First-principles data

formula & symmetry & theory & result \\
\hline
ZnHfO3 & R3c & GGA-PBEsol & unit cell volume (hexagonal axes) 345.1 Å³; number of formula units Z 6 \\
MgZn4S4Se & R3m & GGA-PBEsol & unit cell volume (hexagonal axes) 613.9 Å³; number of atoms in the cell 30 \\
CuSn4S8 & F-43m & r²SCAN & unit cell volume 1156 Å³; number of formula units Z 4 \\
CsAl(CO3)2 & R-3c & r²SCAN & unit cell volume (hexagonal axes) 787.2 Å³; number of formula units Z 6 \\
Cd3ZnSe4 & R3m & AM05 & unit cell volume (hexagonal axes, 24 atoms) 649.7 Å³; volume per atom 27.07 Å³ \\
ZrTiO4 & Cmmm & rigid-ion Morse (force field) & unit cell volume 139.4 Å³; number of atoms in the cell 12 \\
YRu2Si2 & I4/mmm & optB88-vdW & unit cell volume 167.4 Å³; number of atoms in the cell 10 \\
Ag4PbBi & F-43m & GGA-PBEsol & unit cell volume (24 atoms) 500.7 Å³ \\
SnO2 & P6_3mc & PBE+D3(BJ) & unit cell volume (6 atoms) 79.63 Å³ \\
Ga7Te10 & R32 & r2SCAN+rVV10 & unit cell volume (hexagonal axes, 102 atoms) 3207 Å³ \\
Li2YScS4 & P2/m & SevenNet-0 (machine-learned potential) & unit cell volume (Z = 1) 154.1 Å³; volume per atom 19.26 Å³ \\
Fr4ZnAs2 & R-3m & GGA-PBEsol & unit cell volume (hexagonal axes, Z = 3) 953.1 Å³ \\